compound	space group	method	result
Eu2FeVO6	P21/c, #14	r2SCAN+U	magnetic moment on the europium atom 6.31 μ_B; magnetic moment on the iron atom -3.94 μ_B; magnetic moment on the vanadium atom 0.76 μ_B
MnAuTe4	P2/m, #10	r2SCAN+rVV10	magnetic moment on the manganese atom 4.08 μ_B
RaCr(PO4)2	C2/m, #12	r2SCAN+U	magnetic moment on the chromium atom 1.78 μ_B
Fr2LiPuBr6	Fm-3m, #225	r2SCAN+rVV10	magnetic moment on the plutonium atom 4.78 μ_B
K3Sr(BO3)2	P-3m1	r²SCAN	magnetic moment on the oxygen atom 0.11 μ_B
Cs2MnI6	Fm-3m, #225	r2SCAN+U+rVV10	magnetic moment on the manganese atom 4.15 μ_B; magnetic moment on the iodine atom -0.14 μ_B
Rb2NaWF6	Fm-3m, #225	r2SCAN+U	magnetic moment on the tungsten atom 1.50 μ_B; magnetic moment on the fluorine atom 0.04 μ_B
Sr2FeRhO6	Fm-3m	r2SCAN+U	magnetic moment on the iron atom 3.90 μ_B; magnetic moment on the rhodium atom 1.04 μ_B; magnetic moment on the oxygen atom 0.24 μ_B
Ba4Ir	Fdd2, #43	r²SCAN	magnetic moment on the iridium atom 0.03 μ_B
Rb3Ag2PdF9	P-3m1, #164	r²SCAN	magnetic moment on the silver atom -0.21 μ_B; magnetic moment on the palladium atom 0.47 μ_B
CsPuP2S7	P21/c, #14	r2SCAN+rVV10	magnetic moment on the plutonium atom 4.78 μ_B
Li4Np3TiS8	R-3m	r²SCAN	magnetic moment on the neptunium atom 3.55 μ_B; magnetic moment on the titanium atom 1.02 μ_B